First-principles data

Hg2Cd3S4Se [I-4m2] | DFT-r2SCAN | directional harmonic mean hole mass ⟨1/m<sub>h</sub>*⟩⁻¹: 0.201 m_0
MnAl<sub>3</sub> [I4/mmm], double counting: fixed, kelvin: 600 | r2SCAN+DMFT at 600 K with a fixed double counting | magnetic-ion contribution to the states at the poorer edge of the DMFT gap (0 if there is no gap or a wide band sets it): 0.00 %
Sr<sub>4</sub>Zn<sub>2</sub>Ga [R-3m] | DFT-r2SCAN | absorptive part of the interband relative permittivity at 3 eV: 3.7 | absorptive part of the interband relative permittivity at 5 eV: 5.1
RbNpO2(CO3) [Pmn21] | DFT-r2SCAN | formation energy: -2.50 eV per atom
YSc<sub>3</sub>O<sub>6</sub> [P2<sub>1</sub>/m], oxygen self-interstitial | r2SCAN, against HSE06's band edges | E<sub>A</sub> − E<sub>V</sub>: 2.20 eV | depth of the defect's deepest level from the nearer band edge: 2.07 eV
La<sub>5</sub>As<sub>4</sub>Se [Immm] | r2SCAN+rVV10 | elastic stiffness C44: 30.4 GPa | elastic stiffness C55: 73.5 GPa | elastic stiffness C66: 30.8 GPa
Te [P3<sub>1</sub>21], +5.4% [11-20]/[1-100] shear strain | DFT (LDA) | theoretical band gap E<sub>g</sub>: 0.37 eV; vs measured: unstrained Te (P3121): band gap 0.33 eV (0 K)
BaPd<sub>2</sub>In<sub>9</sub> [P6/mmm] | DFT-r2SCAN | G-modulus: 5.8 GPa | elastic modulus: 16.9 GPa | Poisson's ratio (μ): 0.45 | density: 7.47 g/cm3 | bulk modulus: 52.7 GPa | universal elastic anisotropy index: 19
Sc<sub>3</sub>Cu<sub>2</sub>Al<sub>7</sub> [R-3m] | DFT-r2SCAN | R(450 nm): 59 % | R(550 nm): 58 % | R(633 nm): 59 % | R(650 nm): 59 %
La<sub>6</sub>PtAg<sub>5</sub> [Cmmm] | DFT-r2SCAN | bare Drude plasma energy: 3.86 eV | smallest principal Drude plasma energy ħω_p: 3.46 eV | lowest plasmon excitation energy: 10.75 eV | quasi-static Q<sub>LSPR</sub> (−ε<sub>1</sub>/ε<sub>2</sub>) at 633 nm: 0.14 | total solar absorptance of an opaque surface: 41 % | VLT (10 nm film): 32 %
Ba<sub>5</sub>InSi<sub>2</sub> [I4/mcm] | DFT-r2SCAN | per-atom electron population of the occupied Ba(5p) states: 6.0 | barycentre of the filled part of the Ba 5p band referenced to the Fermi energy: -14.18 eV | per-atom electron population of the occupied In(5s) states: 1.7 | barycentre of the filled part of the In 5s band referenced to the Fermi energy: -4.90 eV | per-atom electron population of the occupied In(5p) states: 3.3 | barycentre of the filled part of the In 5p band referenced to the Fermi energy: -0.77 eV
Sc<sub>2</sub>MoAl<sub>3</sub> [R-3m] | DFT-r2SCAN | volume: 18.1 Å³ per atom
Ta3IrRh2 [P4/mmm], (101) surface, 11.0 Å film | DFT-HSE06 | theoretical band gap E<sub>g</sub>: 0.00 eV
monoclinic HfO<sub>2</sub> [P2<sub>1</sub>/c], tungsten–magnesium defect pair (W<sub>Hf</sub>–Mg<sub>Hf</sub>) | DFT-HSE06 (remark: the host may rearrange around Mg_Hf–W_Hf(+2)) | binding energy of the complex (energy released on pairing) for Mg<sub>Hf</sub><sup>×</sup> + W<sub>Hf</sub><sup>••</sup> → (Mg<sub>Hf</sub>-W<sub>Hf</sub>)<sup>••</sup>: 0.32 eV
HfZn<sub>11</sub>Al [C2/m] | DFT-r2SCAN | mean interband ε″ (800–2500 nm): 35
Ti3Co2Ga [P4/mmm] | DFT-r2SCAN | (ρλ)_max (worst transport axis): 19.8 ×10⁻¹⁶ Ω m² | transport spin polarisation: 40 %
Fe<sub>2</sub>CrSi [Fm-3m] | GW (G0W0 from r2SCAN) | VBM quasiparticle weight Z: 0.66 | quasiparticle residue at the bottom of the conduction band: 0.68
SrNi<sub>4</sub>Cu<sub>8</sub> [I4/mmm] | DFT-r2SCAN | formation energy: 0.01 eV per atom
LaY<sub>2</sub>Ni<sub>2</sub>B<sub>2</sub>N<sub>3</sub> [I4/mmm] | DFT-r2SCAN | R(450 nm): 29 % | R(550 nm): 28 % | R(633 nm): 27 % | R(650 nm): 28 %
monoclinic ZrO2 [P21/c], Cl on O's site next to Si on Zr's site | DFT-HSE06 | (+/-) level relative to the valence band maximum: 4.87 eV
TaC(100) [Fm-3m]/Si<sub>2</sub>CN<sub>4</sub>(100) [Aea2] junction | r2SCAN+rVV10 | minimum atom–atom distance between film and substrate: 1.88 Å | potential step due to the interface dipole: -1.00 eV
Tb2O(SeO3)2 [P42/ncm] | DFT-r2SCAN | G-modulus: 51.7 GPa | elastic modulus: 135 GPa | Poisson's ratio (μ): 0.30 | density: 6.66 g/cm3 | bulk modulus: 115 GPa | universal elastic anisotropy index: 0.36
amorphous Si90N10 at 2.456 g/cm³ | r2SCAN+rVV10 (remark: a learned potential made the glass) | Young's modulus E: 127 GPa | average coordination number: 3.88 | mean bond length: 2.258 Å | energy of formation: 0.0915 eV per atom | hydrostatic pressure P: 1.3 GPa
RbCuCdS<sub>2</sub> [Cmme] | r2SCAN+rVV10 | formation energy: -0.85 eV per atom
MnNiGe [P-62m] | DFT-r2SCAN | density of states at the Fermi level: 0.49 per eV per atom
Y2ScInN4 [Pmm2] | TASK | theoretical band gap E<sub>g</sub>: 1.69 eV
YCrB<sub>4</sub> [Pbam] | DFT-r2SCAN | formation energy: -0.70 eV per atom
Zr<sub>3</sub>Ru<sub>3</sub>Si<sub>2</sub>Ge [P-62c] | DFT-HSE06 (remark: doubtful: it includes the strain energy of another functional's geometry) | formation energy: -1.06 eV per atom
C11H13CrNO5S [P-1] | r2SCAN+rVV10 | magnitude of C<sub>Q</sub>(Cr): 22.8 MHz | position of the highest-frequency peak in the chromium NQR spectrum: 11.7 MHz | electric field gradient (EFG) V<sub>zz</sub> at sulfur nuclei: -20.3 ×10²¹ V/m² | S-site field-gradient asymmetry parameter: 0.76 | magnitude of C<sub>Q</sub>(S): 34.1 MHz | position of the highest-frequency peak in the sulfur NQR spectrum: 18.6 MHz
LaFeRhGe2 [I-4m2], (101) surface, ending in La over Rh | DFT-r2SCAN | E<sub>vac</sub> − E<sub>F</sub>: 2.15 eV
BaSnP [P4/nmm] | r2SCAN+rVV10 | density: 4.94 g/cm3 | decomposition energy (negative if stable): 26 meV per atom | atomization energy per atom: 3.96 eV per atom | DOS at E<sub>F</sub>: 0.34 per eV per atom
Sr<sub>2</sub>AlGeP [P2<sub>1</sub>/m] | r2SCAN+rVV10 (remark: without LO-TO splitting) | highest optical phonon frequency at Γ: 473 cm-1